Computed values

[r2SCAN] SrPdSi3 (I4mm): reflectance dip wavelength = 500 nm, reflectivity at the dip wavelength = 45 %
[r2SCAN] TiNbAlC (P63mc): reflectance dip wavelength = 510 nm, reflectivity at the dip wavelength = 42 %
[r2SCAN] SrCo2Ga (#166): reflectance dip wavelength = 510 nm, reflectivity at the dip wavelength = 43 %
[r2SCAN] ZrTa2Mo (#71): reflectance dip wavelength = 520 nm, reflectivity at the dip wavelength = 50 %
[r2SCAN] La2RuAg (#123): reflectance dip wavelength = 650 nm, reflectivity at the dip wavelength = 51 %
[r2SCAN] Hf4Rh12P (Im-3m): reflectance dip wavelength = 690 nm, reflectivity at the dip wavelength = 47 %